{"formula": "Ca3Zn4Si2", "sg": "C2/m", "xc": "r²SCAN", "elastic constant C11 [GPa]": 98.3, "elastic constant C12 [GPa]": 34.6, "elastic constant C13 [GPa]": 26.3, "elastic constant C22 [GPa]": 145, "elastic constant C23 [GPa]": 31.1, "elastic constant C33 [GPa]": 110}
{"formula": "Ca₂Ga₄La", "sg": "Immm, #71", "xc": "r²SCAN", "elastic constant C44 [GPa]": 34.1, "elastic constant C55 [GPa]": 41.3, "elastic constant C66 [GPa]": 44.8}
{"formula": "F₅O₂Sn", "sg": "C2, #5", "xc": "r²SCAN+rVV10 and HSE06", "elastic constant C44 [GPa]": 4.7, "elastic constant C55 [GPa]": 14.0, "elastic constant C66 [GPa]": 10.8, "elastic constant C15 [GPa]": 6.0, "elastic constant C25 [GPa]": -1.9, "elastic constant C35 [GPa]": 5.9}
{"formula": "CsBa2SnS4Cl", "sg": "P21/c", "xc": "r²SCAN+rVV10", "elastic constant C11 [GPa]": 63.3, "elastic constant C12 [GPa]": 26.9, "elastic constant C13 [GPa]": 21.8, "elastic constant C22 [GPa]": 52.5, "elastic constant C23 [GPa]": 20.5, "elastic constant C33 [GPa]": 48.4}